Computed values

GGA-PBE gives Bi2Ru4Zr3Np3 (space group P4/mmm) a magnetic moment of 12.56 μB per formula unit. r2SCAN+rVV10 predicts that Mo2Sb2O11 (space group R32) has a magnetic moment of 0.00 μB per formula unit. HSE gives SnHgSr2Te4 (space group P4/mmm) a net magnetic moment of 0.00 μB per formula unit. optB86b-vdW predicts that AlInTeSe (space group R3m) has a magnetic moment of 0.00 μB per formula unit. r²SCAN predicts that LiGeCl3 (space group P63) has a net moment of 0.00 μB/formula unit. r²SCAN predicts that double perovskite WCdSr2O6 (space group P21/c) has a net moment per formula unit of 0.00 μB. r2SCAN+U predicts that TiYF6 (space group P-1) (remark: the magnetic order is undecided) has a total spin moment of 1.00 μB per formula unit. r2SCAN+rVV10 predicts that Li4OsH6 (space group R-3c) has a total magnetic moment of 0.00 μB/formula unit.